compound & symmetry & functional & remark & theoretical bandgap difference (lowest direct − fundamental, DD-RSH-CAM) [eV] \\
\hline
monoclinic Ba$_{3}$Nd$_{4}$O$_{9}$ & Cc & DD-RSH-CAM & 4f levels left out & 0.06 \\
AgGaTe2 & I-42d & DD-RSH-CAM with spin-orbit coupling & - & 0.00 \\